Calculated properties

* PbMn2O6 in P-31m, No. 162: DFT (r2SCAN) (remark: not the ground state) unit-cell volume (9 atoms) 96.27 Å³, volume per atom 10.70 Å³
* Sb2STe2 in P2/m: BEEF-vdW conventional cell volume (10 atoms) 323.8 Å³, volume per atom 32.38 Å³
* LiBaPuO5 in C2/c, No. 15: r2SCAN+U unit cell volume (Z = 4) 509.1 Å³, volume per atom 15.91 Å³
* ZnMgS2 in P4/mmm: hybrid DFT (HSE06) unit cell volume (4 atoms) 67.80 Å³, volume per atom 16.95 Å³
* AgPSe in Pnma, No. 62: DFT (PBEsol) unit cell volume (Z = 4) 263.8 Å³
* molybdenum diiodide in Cmce, No. 64: DFT (PBE) (remark: it relaxed far from the starting structure) cell volume (Z = 24) 2894 Å³, volume per atom 40.20 Å³
* Ruddlesden-Popper barium orthoplumbate: MACE-MPA-0 (machine-learned potential) cell volume V (14 atoms) 258.2 Å³
* Pd3Sn in I4/mmm, No. 139: DFT (PBEsol) unit cell volume (Z = 2) 125.4 Å³
* AlSCl in P3m1, No. 156: r2SCAN+D3(BJ) conventional cell volume 69.61 Å³, number of atoms in the cell 3
* Ba3SrAg8Si4S16 in F222, No. 22: r2SCAN+rVV10 volume of the conventional unit cell 2865 Å³, number of atoms in the cell 128
* LiNbOsPb in F-43m, No. 216: rev-vdW-DF2 conventional cell volume 272.1 Å³, number of atoms in the cell 16
* B3 beryllium sulphide: hybrid DFT (HSE06) volume of the unit cell 114.4 Å³, number of atoms in the cell 8
* Ca2BO3F in R-3c, No. 167: PET-OMat-S (machine-learned potential) unit cell volume (hexagonal axes, Z = 6) 946.4 Å³
* Sc3Ir4In in R-3m, No. 166: DFT (r2SCAN) unit cell volume (hexagonal axes, Z = 3) 396.7 Å³
* Ag2HgGeTeS3 in Cm: DFT (r2SCAN) unit cell volume (16 atoms) 399.5 Å³, volume per atom 24.97 Å³
* HfZr6VN8 in P2/m, No. 10: DFT (PBEsol) unit cell volume (Z = 1) 182.2 Å³, volume per atom 11.39 Å³
* Y3AuZn2 in P4/mmm, No. 123: DFT (LDA) cell volume V 126.8 Å³, number of formula units Z 1
* AlIn2Ga3As6 in P31m, No. 157: PBE+D3(BJ) cell volume V (Z = 1) 295.9 Å³, volume per atom 24.66 Å³
* BeAg2GeO4 in I-4, No. 82: DFT (PBEsol) unit cell volume (16 atoms) 186.4 Å³, volume per atom 11.65 Å³
* Rb3AuBrCl in P21/m: r2SCAN+rVV10 cell volume V (12 atoms) 463.1 Å³, volume per atom 38.59 Å³
* PbSnTe3 in R3m, No. 160: PET-OMAD-S (machine-learned potential) unit cell volume (hexagonal axes, 15 atoms) 469.2 Å³
* CNOF5 in P1: r2SCAN+rVV10 unit-cell volume (8 atoms) 105.7 Å³
* InCuSnS3 in Ama2, No. 40: DFT (PBEsol) unit cell volume (Z = 4) 476.1 Å³
* Ca2LaRuO6 in P-1, No. 2: DFT (PBEsol) (remark: not the ground state) unit-cell volume 136.5 Å³, number of atoms in the cell 10